DFT results

Y$_{3}$Tl in Pm$\bar{3}$m, biaxially strained by +1.5% in the (111) plane by PBEsol => volume 27.9 Å³/atom
Zn0.1875Cd0.8125Se0.75Te0.25/MgS0.125Se0.4375Te0.4375 on Zn0.6875Mg0.3125Te(001) by HSE06 + SOC => electron barrier from the first layer into the second 1.185 eV, hole barrier from the first layer into the second 0.450 eV, calculated first layer's gap 1.227 eV, calculated second layer's gap 2.862 eV
YAuTe2 in R-3m by evGW0@PBEsol => calculated band gap 1.68 eV
Be$_{2}$CdZnSe$_{4}$ in I$\bar{4}$2m by PET-OMat-S (machine-learned potential) => elastic constant C44 38.05 GPa, Poisson's ratio (Hill average) 0.282, longitudinal speed of sound in a polycrystal 4.546 km/s, transverse speed of sound in a polycrystal 2.507 km/s, elastic Debye temperature 298.3 K
lithium fluoride in Fm$\bar{3}$m by B3LYP => lattice constant a 4.023 Å; vs experimental value: a = 4.02 Å (sodium chloride structure, 298 K)
Hf$_{16.67}$Si$_{16.67}$O$_{66.67}$ glass, titanium at the hafnium position (Ti$_{\mathrm{Hf}}$) by HSE06 (remark: this method failed its lab check; a learned potential made the glass) => standard deviation over sites of the transition level above valence band (+1/0) 0.11 eV, standard deviation over sites of the transition level above valence band (0/-1) 0.31 eV, standard deviation over sites of the transition level above valence band (-1/-2) 0.24 eV
F-43m GaP(110) on P63/mmc CuAlO2(10-10) by r²SCAN+rVV10 => work of separation 0.75 J/m², shortest distance across 2.03 Å, interface dipole 0.44 eV
scandium polonide(20$\bar{2}$1) surface in P6$_{3}$/mmc by PBEsol => work function 3.30 eV
RhTeCl in C2/m, n-type carriers by HSE06 + SOC => highest power factor over relaxation time (300 K) 27 ×10¹⁰ W/(m K² s), highest power factor over relaxation time (600 K) 67 ×10¹⁰ W/(m K² s), highest power factor over relaxation time (900 K) 93 ×10¹⁰ W/(m K² s)
chalcopyrite lithium aluminum telluride by HSE06 => electronic permittivity 5.55, refractive index 2.36, birefringence 0.050, reflectance below the gap 0.163, electronic polarisability 17.1 Å³ per formula unit
RhPt$_{9}$In$_{2}$ in P4/mmm by r2SCAN => states at Fermi level with spin-orbit coupling 0.87 per eV per atom
LaCoN in P4$_{2}$/mmc by r2SCAN (remark: metallic, and in good metals electrons carry most of the heat) => bulk over shear modulus 2.33, longitudinal sound speed 5.39 km/s, transverse sound speed 2.82 km/s, mean sound speed 3.15 km/s, Debye temperature 367 K, minimum lattice thermal conductivity 0.94 W/(m K)
Na$_{4}$UO$_{5}$ in I4/m by r2SCAN => volume 13.0 Å³/atom
Sr$_{5}$Bi$_{2}$Sb$_{2}$ in Cmce by r²SCAN+rVV10 => electrons per atom (filled shells, Bi 6s) 1.8, band centre from the valence band top (filled shells, Bi 6s) -9.92 eV, electrons per atom (filled shells, Bi 6p) 4.9, band centre from the valence band top (filled shells, Bi 6p) -1.32 eV, electrons per atom (filled shells, Sb 5s) 1.8, band centre from the valence band top (filled shells, Sb 5s) -9.35 eV
MoNbS$_{2}$Se$_{2}$ in P$\bar{6}$m2, in the MoVS$_{2}$Se$_{2}$ lattice by rVV10 (remark: without LO-TO splitting) => highest zone-center phonon frequency 398 cm-1
columbite-type nickel metavanadate by r²SCAN+U => vibrational free energy (50 K) 76 meV/atom, vibrational free energy (100 K) 75 meV/atom, vibrational free energy (200 K) 69 meV/atom, vibrational free energy (298 K) 56 meV/atom, vibrational free energy (600 K) -17 meV/atom, vibrational free energy (1000 K) -168 meV/atom
P42/mnm SnO2(101) on Cmc21 Si2N2O(100), fit 2 by r²SCAN+rVV10 with HSE06 band edges => valence offset (film less substrate) -0.934 eV, conduction offset (film less substrate) -4.73 eV
InGaS$_{3}$ in P6$_{1}$ by r2SCAN => shear modulus 18.8 GPa, Young's modulus 47.2 GPa, Poisson ratio 0.26, density 3.89 g/cm³, hydrostatic bulk modulus 32.1 GPa, universal anisotropy index 0.27
ordered In$_{0.5}$Ga$_{0.5}$P in P3m1, biaxially strained by +1.5% in the (0001) plane by HSE06 => calculated smallest direct gap 1.308 eV; vs experimental value: unstrained In0.5Ga0.5P (alloy, F-43m): band gap 1.85 eV (direct)
Mg3HgTe4 in P-43m, Te on Hg's site, in the growth that favours it most by r²SCAN+rVV10 with HSE06 band edges (remark: further charges may be stable) => formation energy with Fermi level in mid gap 1.64 eV
SrLaAg$_{2}$Sn$_{2}$ in P$\bar{3}$m1 by HSE06 => elastic constant C33 52.35 GPa, elastic constant C44 26.17 GPa, Poisson's ratio (Hill average) 0.242, longitudinal speed of sound in a polycrystal 3.600 km/s, transverse speed of sound in a polycrystal 2.099 km/s, elastic Debye temperature 228.3 K
Cs2Pt in P63/mmc by HSE06 => calculated band gap 2.57 eV
Sr$_{7}$AuGa$_{16}$Te$_{16}$Se$_{16}$(101) surface in P2 by r2SCAN => surface energy 0.22 J/m2
Hf$_{3}$NbZn$_{2}$ in P4/mmm by r2SCAN => interband ε2 (3 eV) 17, interband ε2 (5 eV) 12